- KPu<sub>2</sub>F<sub>8</sub> (space group C2/m): r2SCAN+U energy above the ground-state hull 14 meV atom⁻¹, Fermi-level density of states 0.76 per eV per atom, Sommerfeld constant without mass enhancement 19.8 mJ/(mol K²), density 6.78 g/cc, DOS(E<sub>F</sub>) (with SOC) 0.76 per eV per atom
- Ca2Ni4Ge3As (space group P4mm): r2SCAN energy above the ground-state hull 13 meV atom⁻¹, atomization energy per atom 4.34 eV atom⁻¹, Fermi-level density of states 0.59 per eV per atom, Sommerfeld constant without mass enhancement 13.8 mJ/(mol K²), density 6.18 g/cc
- Sr<sub>8</sub>AgGa<sub>2</sub> (space group Cm): r2SCAN energy above the ground-state hull 87 meV atom⁻¹, atomization energy per atom 2.24 eV atom⁻¹, Fermi-level density of states 0.71 per eV per atom, Sommerfeld constant without mass enhancement 18.4 mJ/(mol K²), density 3.37 g/cc
- Zr<sub>3</sub>Se<sub>2</sub> (space group I4/mmm): r2SCAN+rVV10 energy above the ground-state hull 65 meV atom⁻¹, atomization energy per atom 5.90 eV atom⁻¹, Fermi-level density of states 0.33 per eV per atom, Sommerfeld constant without mass enhancement 3.90 mJ/(mol K²), density 6.62 g/cc
- Pt<sub>2</sub>Zn (space group Pnma): r2SCAN energy above the ground-state hull 5 meV atom⁻¹, atomization energy per atom 4.73 eV atom⁻¹, Fermi-level density of states 0.48 per eV per atom, Sommerfeld constant without mass enhancement 3.36 mJ/(mol K²), density 17.25 g/cc, E<sub>form</sub> (SOC) -0.419 eV atom⁻¹
- HfTiSe<sub>2</sub>Te<sub>2</sub> (space group P3m1), +1% (0001) biaxial strain: PBEsol+DMFT electronic heat capacity coefficient 3.942 mJ/(mol K²)
- double perovskite Ba2MnMoO6 (space group Fm-3m): r2SCAN+U isochoric molar heat capacity at 50 K 47 J/(mol K), isochoric molar heat capacity at 100 K 108 J/(mol K), isochoric molar heat capacity at 200 K 175 J/(mol K), isochoric molar heat capacity at 298 K 206 J/(mol K), isochoric molar heat capacity at 600 K 236 J/(mol K), isochoric molar heat capacity at 1000 K 244 J/(mol K)
- (H3O)2KAlF6 (space group Pa-3): r2SCAN isochoric molar heat capacity at 50 K 45 J/(mol K), isochoric molar heat capacity at 100 K 102 J/(mol K), isochoric molar heat capacity at 200 K 179 J/(mol K), isochoric molar heat capacity at 298 K 224 J/(mol K), isochoric molar heat capacity at 600 K 294 J/(mol K), isochoric molar heat capacity at 1000 K 339 J/(mol K)
- La11Pt4In9 (space group Cmmm): r2SCAN energy above the ground-state hull 0.0 meV atom⁻¹, atomization energy per atom 4.55 eV atom⁻¹, Fermi-level density of states 0.61 per eV per atom, Sommerfeld constant without mass enhancement 34.6 mJ/(mol K²), density 8.20 g/cc, E<sub>form</sub> (SOC) -0.895 eV atom⁻¹
- WMo<sub>2</sub> (space group Fmmm): PBEsol wavenumber of the lowest-lying optical phonon at the Brillouin zone centre (negative if imaginary) 132.9 cm⁻¹, coefficient of linear expansion at room temperature averaged over the three principal axes 4.834 ×10⁻⁶ K⁻¹, mean Gruneisen parameter ⟨γ⟩ (300 K) 1.682, isobaric heat capacity C<sub>p</sub> at room temperature 71.61 J/(mol K), entropy (298.15 K) 89.73 J/(mol K)
- Sc<sub>6</sub>CuAs<sub>2</sub> (space group P-62m): r2SCAN energy above the ground-state hull 23 meV atom⁻¹, atomization energy per atom 4.54 eV atom⁻¹, Fermi-level density of states 0.53 per eV per atom, Sommerfeld constant without mass enhancement 11.34 mJ/(mol K²), density 4.43 g/cc
- YPt<sub>2</sub>Sn (space group P6<sub>3</sub>/mmc): r2SCAN isochoric molar heat capacity at 50 K 46.0 J/(mol K), isochoric molar heat capacity at 100 K 78.4 J/(mol K), isochoric molar heat capacity at 200 K 93.6 J/(mol K), isochoric molar heat capacity at 298 K 96.8 J/(mol K), isochoric molar heat capacity at 600 K 99.2 J/(mol K), isochoric molar heat capacity at 1000 K 99.6 J/(mol K)
- Sc<sub>6</sub>IrCo<sub>5</sub> (space group Cmmm), uniaxial strain ∥ [001]: +1.5%: PBEsol+DMFT electronic heat capacity coefficient 19.27 mJ/(mol K²)
- Zn<sub>2</sub>GaO<sub>3</sub>(NO<sub>3</sub>) (space group P2<sub>1</sub>/c): PET-MAD, harmonic, on a structure that the potential relaxed and DFT didn't upper edge divided by lower edge of the lowest-frequency gap in the phonon spectrum computed with a machine-learning force field (1 without a gap) 1.22, E<sub>ZP</sub> (ML potential) 81.2 meV atom⁻¹, vibrational entropy at 298 K from a machine-learning potential 208 J/(mol K)
- La<sub>2</sub>Au<sub>17</sub> (space group R-3m): r2SCAN energy above the ground-state hull 26 meV atom⁻¹, atomization energy per atom 3.81 eV atom⁻¹, Fermi-level density of states 0.40 per eV per atom, Sommerfeld constant without mass enhancement 17.9 mJ/(mol K²), density 15.97 g/cc, E<sub>form</sub> (SOC) -0.335 eV atom⁻¹
- Mg6RhIr (space group Pmm2): r2SCAN energy above the ground-state hull 39 meV atom⁻¹, atomization energy per atom 3.16 eV atom⁻¹, Fermi-level density of states 0.39 per eV per atom, Sommerfeld constant without mass enhancement 7.36 mJ/(mol K²), density 5.33 g/cc, E<sub>form</sub> (SOC) -0.300 eV atom⁻¹